First-principles data

1. Mg3Sb2 (P-3m1), on the r2SCAN+rVV10 structure: DD-RSH-CAM computed minimum direct band gap 1.83 eV
2. tetragonal Y2MnPt3Ga4 (P-4m2, #115), neutral Ga on the Pt site (5-fold site), 30-atom simulation cell: PBEsol+DMFT largest long-lived d-shell local moment in the paramagnetic state 3.161 μ_B, instantaneous d-shell moment (maximum over sites) 3.395 μ_B
3. orthorhombic YCoB4 (Pbam, #55), (041) facet: the study of adsorption in HSE06+D4 (starting from r²SCAN's structures) adsorption energy ΔE_O calculated with HSE06+D4 -1.56 eV, adsorption energy ΔE_S calculated with HSE06+D4 -2.30 eV, difference in adsorption energies ΔE_ads(O) − ΔE_ads(S) from D4-corrected HSE06 0.742 eV
4. EuPtGe3 (I4mm), (100) surface, 8.9 Å film: PBEsol spin polarization near EF 73.45 %, maximum site-projected spin moment 6.776 μ_B
5. marcasite FeS2 (Pnnm): optB88-vdW average electron effective mass 1.45 m₀
6. NaTlTeCl6 (P-31c): r²SCAN+rVV10 E(VB) − E(VB−1) 0.39 eV
7. monoclinic Ba5Cr3O13 (P21, #4): r²SCAN+U net spin moment 0.10 μ_B/atom
8. orthorhombic SrLaGa3O7 (Cmm2, #35): r2SCAN ΔEf -2.67 eV/atom
9. cubic Bi2Ir2O7 (bismuth iridate) (Fd-3m, #227), +1.5% biaxial strain parallel to (111): WC N(E) within ~0.4 eV of EF 0.346 states/eV per atom, elastic strain energy 5.501 meV/atom, ⟨σ∥⟩ (tension positive) 4.921 GPa
10. tetragonal Ta3VRh4 (I4/mmm, #139): HSE06 lowest optical phonon frequency at Γ (imaginary shown as negative) 70.41 1/cm
11. orthorhombic Sr2ZnBiSb (Cmc21, #36): HSE06 computed energy band gap 0.80 eV
12. monoclinic MnRhPuO6 (C2/c, #15): r²SCAN+U shifted to the HSE06 gap computed onset energy in excess of the band gap Eg 0.06 eV, absorption threshold for vertical transitions at α = 10 μm⁻¹ 1.55 eV, absorption coefficient at 589 nm from direct transitions 27 per μm, ideal PCE at 0.5 μm absorber thickness (direct transitions only) 31.4 %
13. monoclinic Ta2W2S3Se5 (Cm, #8): r²SCAN+D3(BJ) N(E) within ~0.4 eV of EF 0.331 states/eV per atom
14. monoclinic Y4InS2 (P21/m, #11), Ge dopant on an In site, sublattice concentration 1/4: LDA (remark: doubtful: it includes the strain energy of another functional's geometry) energy of substitution -0.59 eV
15. tetragonal Mg5Ag3 (I4/mmm, #139): r2SCAN ⟨V_Bader⟩(Mg) 8.0 Å3, ⟨V_Bader⟩(Ag) 37.0 Å3
16. orthorhombic Mg6Ag5Sn (Immm, #71): r2SCAN computed electronic band gap Eg with SOC included 0.00 eV